Computed values

formula	space group	system	method	remark	result	lab value
C12H14MnN4O14	P-1	at 1.5 GPa	r²SCAN+rVV10	-	lowest optical phonon at the zone centre (negative if imaginary) 65.86 cm⁻¹	-
Gd3Mg3CuGa2	P-62m	-	DFT (r2SCAN)	-	resistivity times mean free path along worst axis 77.7 ×10⁻¹⁶ Ω m²	-
CaNi4Ir	Cmmm	-	DFT (r2SCAN)	metallic, and in good metals electrons carry most of the heat	bulk over shear modulus 1.95; longitudinal sound speed 5.16 km/s; transverse sound speed 2.85 km/s; mean sound speed 3.17 km/s; Debye temperature 391 K; minimum lattice thermal conductivity 1.0 W/(m K)	-
Cd2Sn2SbP3 (100)	C2	terminated by a half-occupied layer of P, with Cd beneath, from the bulk band edges	hybrid DFT (HSE06)	-	surface electron affinity 4.57 eV	-
IrI4	C2/m	-	r²SCAN+rVV10	-	electron mass (at 10° from [10−1]) 1.1 m_e; electron mass (at 19° from [101]) 1.2 m_e; electron mass (along b) 3.8 m_e	-
C28H40Cl4N2Nb	P1	-	r²SCAN+rVV10	-	hole mass (at 3° from a) 7.6 m_e	-
PtGa2Al6	Immm	-	DFT (r2SCAN)	metallic, and in good metals electrons carry most of the heat	bulk over shear modulus 2.00; longitudinal sound speed 5.47 km/s; transverse sound speed 3.00 km/s; mean sound speed 3.34 km/s; Debye temperature 380 K; minimum lattice thermal conductivity 0.93 W/(m K)	-
SrNiN	Pnma	-	hybrid DFT (HSE06)	-	calculated least direct gap 1.05 eV	-
CsTbS2	R-3m	at 600 kelvin	r²SCAN+rVV10	-	frequency below which heat is carried (50%) 48 cm-1; frequency below which heat is carried (90%) 109 cm-1	-
MnTiTe2	Pbcn	-	HSE06+D3	-	largest atomic moment 4.42 μB; magnetisation 0.00 T	-
Mg3Nb6O11 (0001) covered by cubic HfO2 (111)	-	-	r²SCAN+rVV10 with HSE06 band edges	-	valence offset (film less substrate) -4.64 eV; conduction offset (film less substrate) -0.390 eV	-
SrSnO3 (001) covered by CsCl (110)	-	-	r²SCAN+rVV10 with HSE06 band edges	-	valence offset (film less substrate) -0.789 eV; conduction offset (film less substrate) 2.23 eV	-
Al5WCo4	P4/mmm	-	WC	-	density of states within about 0.2 eV of the Fermi level 0.614 states/eV per atom	-
PbScPuO6	P-31c	-	r²SCAN shifted to the HSE06 gap	-	refractive index at 589 nm (across c) 2.64; refractive index at 589 nm (along c) 2.61	-
NH4H2PO2	Cmme	-	r²SCAN+rVV10	-	mean electron effective mass 0.86 m_e	-
FePdS2	P-6m2	-	OFR2	doubtful	volume 15.3 Å³/atom	-
BaRu3Ge2 (11-21)	P6/mmm	-	DFT (r2SCAN)	-	work function 3.67 eV	-
wolframite-type InVO4	P2/c	N on O's site, site 4g at 0.25 0.12 0.61	r²SCAN with HSE06 band edges	-	unpaired electrons (charge +3) 0.00; unpaired electrons (charge +2) 1; unpaired electrons (charge +1) 0.00; unpaired electrons (charge -1) 0.00	-
beta-BiFeO3	-	-	hybrid DFT (HSE06)	-	calculated least direct gap 3.00 eV	-
AgMn5I12	C2/m	-	r²SCAN+U+rVV10	-	site moments (Ag) -0.14 μB	-
Al2SbTe4	P4/nnc	at 300 kelvin	r²SCAN+rVV10	-	median free path (heat carriers) 59 nm; median speed (heat carriers) 1.6 km/s; median lifetime (heat carriers) 35 ps	-
α-GeTe	R3m	no spin	r²SCAN+rVV10	-	calculated band gap 0.51 eV	GeTe (R3m): optical gap 0.5 eV
Rb2NaInI4	P2/m	-1.5% biaxial strain parallel to (100)	DFT (r2SCAN)	-	lowest optical phonon at the zone centre (negative if imaginary) 24.69 cm⁻¹; mean electronic relative permittivity 3.431; long-wavelength refractive index (mean over directions) 1.852	-
YSn	Cmcm	-	DFT (r2SCAN)	-	colour CIELAB (L*) 72; colour CIELAB (a*) 2; colour CIELAB (b*) -2; colour CIELAB (C*) 3	-
Ba2Np2O7	Imma	-	r²SCAN+U	-	other spins edge below the valence band top 1.42 eV; other spins edge above the conduction band bottom 0.72 eV	-
Cu2(SeO3)2·H2O	P21/c	-	DFT (r2SCAN)	-	net magnetic moment 0.08 μB/atom	-
BaFeN2	C2/c	-	DFT (r2SCAN)	-	rms displacement along one axis at 0 K (Ba) 0.042 Å; rms displacement along one axis at 0 K (Fe) 0.041 Å; rms displacement along one axis at 0 K (N) 0.063 Å	-
ScNi2Rh	P4/mmm	-	DFT (r2SCAN)	metallic, and in good metals electrons carry most of the heat	bulk over shear modulus 2.26; longitudinal sound speed 5.70 km/s; transverse sound speed 3.01 km/s; mean sound speed 3.36 km/s; Debye temperature 422 K; minimum lattice thermal conductivity 1.2 W/(m K)	-
PbPdO2	Imma	-	DFT (r2SCAN)	may be too low, without LO-TO splitting	highest phonon frequency 579 cm-1	-
Pr5Ge3C	P63/mcm	-	DFT (r2SCAN)	-	states at the Fermi level per eV per atom of its element (Pr 5d) 0.86; states at the Fermi level per eV per atom of its element (Ge 4s) 0.007; states at the Fermi level per eV per atom of its element (Ge 4p) 1.03; states at the Fermi level per eV per atom of its element (C 2p) 0.98	-
YbRhAl	Pnma	-	DFT (r2SCAN)	-	elastic constant (C11) 145 GPa; elastic constant (C12) 80.5 GPa; elastic constant (C13) 70.7 GPa; elastic constant (C22) 137 GPa; elastic constant (C23) 91.6 GPa; elastic constant (C33) 148 GPa	-
TiVMoCo	P4mm	-	DFT (r2SCAN)	-	mean Bader basin volume (Ti) 10.0 Å³; mean Bader basin volume (V) 10.8 Å³; mean Bader basin volume (Mo) 18.5 Å³; mean Bader basin volume (Co) 16.3 Å³	-